Calculated properties

Calculations on Sr2RuRh4B4 (Fmmm) with DFT (PBEsol) yield a conventional cell volume of 615.1 Å³ and a number of atoms in the cell of 44.

Calculations on PbB2ZrO6 (R-3) with r2SCAN meta-GGA yield a conventional cell volume (hexagonal axes, 30 atoms) of 372.4 Å³ and a volume per atom of 12.41 Å³.

With r2SCAN meta-GGA, we obtain for ThCN (C2/m) a conventional cell volume (12 atoms) of 203.5 Å³.

With SCAN, we obtain for Li6CTe (P-6m2) a conventional cell volume of 123.3 Å³ and a number of atoms in the cell of 8.

Calculations on NbAl5 (P-3m1) with DFT-LDA yield a conventional cell volume of 194.3 Å³, a number of atoms in the cell of 12 and a volume per atom of 16.19 Å³.

Calculations on RuNiSi4 (R-3m) with MACE-MPA-0 (machine-learned potential) yield a conventional cell volume (hexagonal axes, Z = 3) of 258.7 Å³.

Calculations on NaMn3(CO3)4 (C2) with r²SCAN+U yield a conventional cell volume of 427.6 Å³ and a number of atoms in the cell of 40.

With DFT (PBEsol), we obtain for Au3Zn3Ga2 (Amm2) a conventional cell volume of 254.7 Å³, a number of formula units Z of 2 and a volume per atom of 15.92 Å³.

Calculations on NbW7 (P4/mmm) with HSE06 hybrid DFT yield a conventional cell volume of 128.1 Å³ and a number of formula units Z of 1.

With r2SCAN meta-GGA, we obtain for strontium monoaluminate (P2_1) a conventional cell volume of 384.2 Å³ and a number of formula units Z of 4.

Calculations on Mg2CrTaN4 (P2/m) with SevenNet-0 (machine-learned potential) yield a conventional cell volume (8 atoms) of 83.20 Å³ and a volume per atom of 10.40 Å³.

With r²SCAN+rVV10, we obtain for Mg3In3Bi (Cmmm) a conventional cell volume of 685.4 Å³ and a number of atoms in the cell of 28.